Calculated properties

r²SCAN run on monoclinic gallium iron oxide (FeGaO3) (Cm, #8) finished: cell volume V (Z = 4) = 215.6 Å³, volume per atom = 10.78 Å³
DFT-LDA run on orthorhombic GeSi7 (Pmm2, #25) finished: cell volume V = 159.5 Å³, number of formula units Z = 1
GGA-PBE run on SrZrO3 (R3m) finished: cell volume V (hexagonal axes) = 219.3 Å³, number of formula units Z = 3
GGA-PBE run on tetragonal HgCdZn2S4 (P-42m, #111) finished: cell volume V = 184.8 Å³, number of formula units Z = 1
r²SCAN run on hexagonal ZnBaGe (P63/mmc, #194) finished: cell volume V = 165.6 Å³, number of formula units Z = 2, volume per atom = 27.60 Å³
EAM (force field) run on PtAu (P4/mmm) finished: cell volume V (2 atoms) = 34.10 Å³
r²SCAN run on tetragonal Al3Co2Ag (P4/mmm, #123) finished: cell volume V (6 atoms) = 77.48 Å³
r²SCAN run on ScRuMoO6 (P-421m) finished: cell volume V = 200.2 Å³, number of atoms in the cell = 18
vdW-DF-cx run on rhombohedral Al2PAs (R3m, #160) finished: cell volume V (hexagonal axes, 24 atoms) = 530.9 Å³, volume per atom = 22.12 Å³
PET-OMat-S (machine-learned potential) run on TiTaRu2 (P4/mmm) finished: cell volume V (Z = 1) = 61.06 Å³
PET-OMat-S (machine-learned potential) run on tetragonal Cu2MgGeSe4 (I-4, #82) finished: cell volume V = 373.0 Å³, number of formula units Z = 2
r2SCAN+U run on double perovskite MoMnSr2O6 (P21/c, #14) finished: cell volume V (20 atoms) = 257.0 Å³, volume per atom = 12.85 Å³